Compound & Space group & System & Functional & Remark & Result \\
\hline
GaAlCa₂N₂ & Ima2, no. 46 & - & DFT (PBEsol) & doubtful & DOS within ~0.4 eV of E_F 0.166 states/eV per atom \\
ZnIr₄Nb₃ & P4/mmm, no. 123 & In_Zn, 1 out of 4 & SCAN+rVV10 & - & DOS within ~0.4 eV of E_F 0.734 states/eV per atom \\
cubic Ti₂MgO₄ & - & - & r2SCAN+rVV10 & - & DOS within ~0.4 eV of E_F 0.584 states/eV per atom \\
Rh₂YMgSi₂ & C2/m, no. 12 & - & r2SCAN meta-GGA & - & DOS within ~0.4 eV of E_F 0.413 states/eV per atom \\
Ga₃In₅Te₈ & I4/mmm, no. 139 & neutral Ga_Te (next to 1 Ga and 5 In), 32-atom simulation cell & HSE06 hybrid DFT & - & DOS within ~0.4 eV of E_F 0.327 states/eV per atom \\
Al₂NbZr₃C₂ & P3m1, no. 156 & neutral Zr_Nb, 32-atom simulation cell & mBEEF & - & DOS within ~0.4 eV of E_F 0.358 states/eV per atom \\
CrMnB₂ & I-4m2, no. 119 & superlattice period 1 + 1 & HSE12 & - & DOS within ~0.4 eV of E_F 0.185 states/eV per atom; spin polarisation near the Fermi level -20.33 %; maximum local spin moment 2.815 μ_B \\
TiWNiCu & P4mm & Fe substituting for Cu, 1 in 8 & r2SCAN+rVV10 & - & DOS within ~0.4 eV of E_F 0.764 states/eV per atom; spin polarisation near the Fermi level 9.83 %; maximum local spin moment 1.923 μ_B \\
AlMoTa₂N₂ & P4/nmm, no. 129 & - & OFR2 & - & DOS within ~0.4 eV of E_F 0.306 states/eV per atom \\
AlAg₄Sc₅ & P4/mmm, no. 123 & neutral Vac_Al, 40-atom simulation cell & DFT (PBEsol) & - & DOS within ~0.4 eV of E_F 0.972 states/eV per atom \\
Al₄PtNiIr₄Mn₂Hf₄ & I-42m, no. 121 & - & MN15-L & - & DOS within ~0.4 eV of E_F 0.404 states/eV per atom \\
La₃LuO & Pm-3m, no. 221 & - & TASK & - & DOS within ~0.4 eV of E_F 0.753 states/eV per atom \\
GaAlNp & P6/mmm, no. 191 & superlattice period 1 + 1 & PBEsol+SOC & - & DOS within ~0.4 eV of E_F 1.359 states/eV per atom; maximum local spin moment 3.042 μ_B; magnitude of the largest atomic orbital magnetic moment 2.439 μ_B \\
Ni₃Co₃Nb₂ & C222, no. 21 & - & r2SCAN+rVV10 & - & DOS within ~0.4 eV of E_F 0.648 states/eV per atom; spin polarisation near the Fermi level -37.84 %; maximum local spin moment 1.489 μ_B; E_mix (ref. NbCo₃ and NbNi₃, both I4/mmm) 0.236 meV/atom \\
Ta₂Y₅O₁₂ & C2/m, no. 12 & - & DFT (PBEsol) & doubtful: a missing or small moment may come from starting with too little spin, or none & DOS within ~0.4 eV of E_F 0.064 states/eV per atom \\
SnMnGe & I4mm, no. 107 & ++−− spin pattern & DFT-LDA & - & DOS within ~0.4 eV of E_F 0.791 states/eV per atom; maximum local spin moment 1.203 μ_B \\
AlGa₂HgY & F222, no. 22 & - & WC & - & DOS within ~0.4 eV of E_F 0.368 states/eV per atom \\
Ga₃Pt₄ScLa₂ & P-4m2, no. 115 & neutral Ga_Pt (site 2 of 3), 30-atom simulation cell & BEEF-vdW & - & DOS within ~0.4 eV of E_F 0.692 states/eV per atom \\
Fe₄NbHf₂Ge₄ & Immm, no. 71 & ISPIN = 1 & DFT (PBEsol) & - & DOS within ~0.4 eV of E_F 1.004 states/eV per atom; ΔE relative to the FM-initialized calculation 16.72 meV per Fe atom \\
Ag₁₂Ba & C2/m, no. 12 & - & r2SCAN+SOC & doubtful & DOS within ~0.4 eV of E_F 0.265 states/eV per atom \\
Au₈Pd₄Ca & C2/m, no. 12 & neutral Vac_Au (10-fold site), 26-atom simulation cell & HSE06 hybrid DFT & - & DOS within ~0.4 eV of E_F 0.241 states/eV per atom \\
HfLaSrBaO₆ & Cm, no. 8 & - & HSE06 hybrid DFT & doubtful: a missing or small moment may come from starting with too little spin, or none & DOS within ~0.4 eV of E_F 0.729 states/eV per atom \\
Al₄Pt₂W & R-3m, no. 166 & - & r2SCAN meta-GGA & - & DOS within ~0.4 eV of E_F 0.577 states/eV per atom; Hill shear modulus 73.18 GPa; Hill-averaged Young's modulus 192.5 GPa; stiffness matrix element C11 273.3 GPa; stiffness matrix element C12 128.2 GPa; stiffness matrix element C13 116.6 GPa \\
Nb2Ni3Si & P63/mmc & - & DFT (PBEsol) & - & DOS within ~0.4 eV of E_F 1.258 states/eV per atom \\
Nb2PtNi & P4/mmm & - & DFT-LDA & - & DOS within ~0.4 eV of E_F 0.744 states/eV per atom \\
AuNiCa₂N & P4/mmm, no. 123 & neutral Vac_N, 30-atom simulation cell & r2SCAN meta-GGA & - & DOS within ~0.4 eV of E_F 0.432 states/eV per atom; spin polarisation near the Fermi level -11.77 %; total magnetic moment per cell 2.032 μ_B; maximum local spin moment 0.444 μ_B \\
Ir9FeSn8 & Cm & far pair & DFT-LDA & - & DOS within ~0.4 eV of E_F 0.533 states/eV per atom; spin polarisation near the Fermi level -3.14 %; total magnetic moment per cell 7.498 μ_B; maximum local spin moment 2.906 μ_B \\
CsK2OsO4 & I-4m2 & Re substituting for Os, 1 in 4 & DFT (PBEsol) & doubtful: two programs disagree under PBEsol & DOS within ~0.4 eV of E_F 0.331 states/eV per atom; spin polarisation near the Fermi level 64.78 %; total magnetic moment per cell 3 μ_B \\
Rh₈LaMg₃ & Cm, no. 8 & - & DFT (PBEsol) & - & DOS within ~0.4 eV of E_F 0.938 states/eV per atom \\
CdHg7Te8 & C2/m & at 1 GPa & DFT (PBEsol) & - & DOS within ~0.4 eV of E_F 0.485 states/eV per atom \\
SnIn₂CuAu₂ & P-4m2, no. 115 & Pb_In (4-fold site), 1 out of 8 & r2SCAN+SOC & - & DOS within ~0.4 eV of E_F 0.363 states/eV per atom \\
HfRhPdSn & F-43m & - & HISS & - & DOS within ~0.4 eV of E_F 0.404 states/eV per atom \\